Computed values

[DFT (r2SCAN)] MgNi3Si2 (P6/mmm, No. 191): position of the reflectivity dip = 750 nm, reflectivity at the bottom of the spectral dip = 57 %
[DFT (r2SCAN)] Y5Ir4Pd (P4/mmm, No. 123): position of the reflectivity dip = 440 nm, reflectivity at the bottom of the spectral dip = 31 %
[DFT (r2SCAN)] BaPdAuGa2 (P4/nmm): position of the reflectivity dip = 720 nm, reflectivity at the bottom of the spectral dip = 67 %
[DFT (r2SCAN)] Hf5AlPb2 (I4/mcm, No. 140): position of the reflectivity dip = 530 nm, reflectivity at the bottom of the spectral dip = 42 %